First-principles data

r2SCAN predicts that La2RhSn2 (space group C2/m) has a ΔE_f of -0.88 eV atom⁻¹. r2SCAN+rVV10 predicts that CsTbS₂ (space group P6₃/mmc) has a ΔE_f of -2.18 eV atom⁻¹. r2SCAN+D3(BJ) gives zinc indium selenide (space group R3m) a ΔE_f of -0.67 eV atom⁻¹. HSE06 gives Ti₅TaIr₂ (space group P4̄m2) (remark: doubtful: it includes the strain energy of another functional's geometry) a ΔE_f of -0.62 eV atom⁻¹. r2SCAN predicts that Ra2CeRuO6 (space group Fm-3m) has a ΔE_f of -2.69 eV atom⁻¹. SevenNet-l3i5 (machine-learned potential) gives TiRh₄Zn₂Ge (space group I4mm) a ΔE_f of -0.65 eV atom⁻¹. HSE06 predicts that Sn₅Si₃ (space group P4̄m2) (remark: doubtful: it includes the strain energy of another functional's geometry) has a ΔE_f of 0.16 eV atom⁻¹. r2SCAN gives SrPdAl5 (space group P4/mmm) a ΔE_f of -0.30 eV atom⁻¹. r2SCAN+U predicts that CaV₂O₄ (space group P1) has a ΔE_f of -2.70 eV atom⁻¹. r2SCAN gives Mg₂Co₃Si (space group R3̄m) a ΔE_f of -0.20 eV atom⁻¹. r2SCAN+rVV10 gives Mg4Te3Se (space group Pmn21) a ΔE_f of -1.13 eV atom⁻¹. r2SCAN+U predicts that SrCrF₆ (space group C2/m) has a ΔE_f of -3.31 eV atom⁻¹.